Task: estimate the PET-MAD-S 1.6 (machine-learned potential) result for In₂Ga₂N₃As in P3m1, no. 156.
Answer: volume of the unit cell (Z = 1) 128.1 Å³ and volume per atom 16.01 Å³

Q: What does PET-OMat-S (machine-learned potential) give for HgBe3S2Te2 in R3m?
A: The cell volume V (hexagonal axes, 24 atoms) is 568.7 Å³ and the volume per atom is 23.69 Å³.

Task: estimate the hybrid DFT (HSE06) result for Pb3Hf2ZrO9 in P3m1.
Answer: unit cell volume (15 atoms) 217.7 Å³

Task: estimate the GFN1-xTB (tight binding) result for Ga₃AlAsP₂Sb in Cm, no. 8.
Answer: unit cell volume 379.4 Å³, number of formula units Z 2 and volume per atom 23.71 Å³